Computed values

crystal & symmetry & case & method & remark & result \\
\hline
(100)-oriented Al3IrLa surface & I4mm, tetragonal & 8.6 Å film & MGGAC & doubtful & density of states within about 0.2 eV of the Fermi energy 0.563 states/eV per atom \\
black P & - & -1.5% uniaxial strain along [100] & rVV10 & - & density of states within about 0.2 eV of the Fermi energy 0.025 states/eV per atom; energy relative to the unstrained structure 2.275 meV atom⁻¹; stress along the uniaxial loading direction (positive for tension) -2.402 GPa \\
Mg5NiIn & P4/mmm & +1.5% biaxial strain in the (001) plane, other dimensions held & HSE06 & - & density of states within about 0.2 eV of the Fermi energy 0.294 states/eV per atom \\
W8V & I4/mmm, tetragonal & +5.4% shear strain between [100] and [001] & PBEsol & - & density of states within about 0.2 eV of the Fermi energy 0.409 states/eV per atom; energy relative to the unstrained structure 19.62 meV atom⁻¹; shear stress τ 7.593 GPa \\
LaMg3 & - & (0001) film, about 8 Å thick, with Ca for the outermost La & vdW-DF-cx & doubtful & density of states within about 0.2 eV of the Fermi energy 0.880 states/eV per atom \\
MgSn2Bi2 & Cmc21 & - & PBEsol & - & density of states within about 0.2 eV of the Fermi energy 0.404 states/eV per atom \\
NbRhCu4 & F-43m & at 9 GPa & r²SCAN+rVV10 & - & density of states within about 0.2 eV of the Fermi energy 0.286 states/eV per atom \\
HfPd2NiGe2 & P-4m2 & - & r²SCAN & - & density of states within about 0.2 eV of the Fermi energy 0.609 states/eV per atom \\
Ni2Sc2Te & P-6m2, hexagonal & - & r²SCAN & - & density of states within about 0.2 eV of the Fermi energy 1.109 states/eV per atom; G_VRH 8.66 GPa; Hill-averaged Young's modulus 25.18 GPa; elastic stiffness coefficient c11 117.3 GPa; elastic stiffness coefficient c12 100.1 GPa; elastic stiffness coefficient c13 62.79 GPa \\
HfRh6Ga & P4/mmm & - & LAK & - & density of states within about 0.2 eV of the Fermi energy 0.726 states/eV per atom \\
Co5Mo & Cmmm, orthorhombic & -1.5% biaxial strain in the (100) plane & PBEsol & - & density of states within about 0.2 eV of the Fermi energy 1.320 states/eV per atom; spin polarization around the Fermi energy -20.57 %; largest local spin magnetic moment μ_spin 1.025 Bohr magnetons; energy relative to the unstrained structure 5.713 meV atom⁻¹; average in-plane stress (tensile positive) -5.655 GPa \\
Co5Te6 & - & (10-11) film, about 11 Å thick, with Se for the outermost Te & PBEsol & - & density of states within about 0.2 eV of the Fermi energy 0.843 states/eV per atom \\
Zr4SiN5 & R-3m, rhombohedral & - & LDA (VWN) & doubtful & density of states within about 0.2 eV of the Fermi energy 0.371 states/eV per atom \\
(001)-oriented PtIr surface & I4_1/amd, tetragonal & 15.5 Å film & HSE06 & - & density of states within about 0.2 eV of the Fermi energy 0.881 states/eV per atom \\
Pd3Cu3Au2 & Cmmm & -1% biaxial strain in the (001) plane & MVS & - & density of states within about 0.2 eV of the Fermi energy 0.357 states/eV per atom \\
Ni5CuSb2 & I4/mmm, tetragonal & - & rev-vdW-DF2+SOC & - & density of states within about 0.2 eV of the Fermi energy 0.909 states/eV per atom \\
SnZrTe & P4/nmm, tetragonal & - & PBEsol & - & density of states within about 0.2 eV of the Fermi energy 0.262 states/eV per atom; G_VRH 59.67 GPa; Hill-averaged Young's modulus 147.6 GPa; elastic stiffness coefficient c11 153.3 GPa; elastic stiffness coefficient c12 76.30 GPa; elastic stiffness coefficient c13 48.69 GPa \\
Ru2GdGeSi & I4mm, tetragonal & - & PBEsol & - & density of states within about 0.2 eV of the Fermi energy 0.562 states/eV per atom; spin polarization around the Fermi energy -8.73 %; largest local spin magnetic moment μ_spin 6.807 Bohr magnetons \\
Pb2Ge3C & Imm2 & on the lattice of Sn2Ge3C & MS-PBEl & doubtful & density of states within about 0.2 eV of the Fermi energy 0.177 states/eV per atom \\
Ti3NbCN3 & Amm2 & - & LDA & - & density of states within about 0.2 eV of the Fermi energy 0.356 states/eV per atom \\
Sc4NO3 & Pm-3m & - & vdW-DF-C09 & - & density of states within about 0.2 eV of the Fermi energy 0.329 states/eV per atom; G_VRH 135.1 GPa; Hill-averaged Young's modulus 330.8 GPa; elastic stiffness coefficient c11 440.6 GPa; elastic stiffness coefficient c12 79.91 GPa; elastic stiffness coefficient c44 111.1 GPa \\
HfGe & Fm-3m, cubic & - & HSE06 & - & density of states within about 0.2 eV of the Fermi energy 0.181 states/eV per atom; average Fermi velocity 6.755 10⁵ m/s \\
NiFe2Pt & R-3m, rhombohedral & - & PBEsol & - & density of states within about 0.2 eV of the Fermi energy 0.886 states/eV per atom; average Fermi velocity 3.498 10⁵ m/s; spin polarization around the Fermi energy -59.59 %; G_VRH 97.57 GPa; Hill-averaged Young's modulus 255.4 GPa; elastic stiffness coefficient c11 391.0 GPa \\
InLaH6 & R-3m, rhombohedral & - & PBEsol & - & density of states within about 0.2 eV of the Fermi energy 0.158 states/eV per atom \\
(010)-oriented Al6CuCo5 surface & Cmmm, orthorhombic & 18.2 Å film & r²SCAN & doubtful: the run may have ended in a false, metastable or unconverged electronic or spin state & density of states within about 0.2 eV of the Fermi energy 0.416 states/eV per atom; spin polarization around the Fermi energy 20.17 %; largest local spin magnetic moment μ_spin 0.994 Bohr magnetons \\
RhNb2Ta3 & P4/mmm, tetragonal & - & LDA+SOC & - & density of states within about 0.2 eV of the Fermi energy 0.813 states/eV per atom \\
(110)-oriented MnMoSc2 surface & P4mm, tetragonal & 8.5 Å film & r²SCAN & - & density of states within about 0.2 eV of the Fermi energy 0.850 states/eV per atom \\
ZrGa2-type Al2Ti & - & - & optB86b-vdW & - & density of states within about 0.2 eV of the Fermi energy 0.445 states/eV per atom \\
VZrTi2Ge2 & P-4m2, tetragonal & -0.5% biaxial strain in the (001) plane & HSE06 & - & density of states within about 0.2 eV of the Fermi energy 0.607 states/eV per atom; energy relative to the unstrained structure 0.684 meV atom⁻¹; average in-plane stress (tensile positive) -1.376 GPa \\
CoFePt2 & Imm2, orthorhombic & - & LDA & - & density of states within about 0.2 eV of the Fermi energy 1.162 states/eV per atom; average Fermi velocity 2.367 10⁵ m/s; spin polarization around the Fermi energy -51.29 %; largest local spin magnetic moment μ_spin 2.802 Bohr magnetons \\
NbZrHfTe6 & P3m1, trigonal & -1.6% biaxial strain in the (0001) plane & r²SCAN+SOC & - & density of states within about 0.2 eV of the Fermi energy 0.445 states/eV per atom \\
Ru5TaSi4 & P4/mmm, tetragonal & - & WC & - & density of states within about 0.2 eV of the Fermi energy 0.373 states/eV per atom \\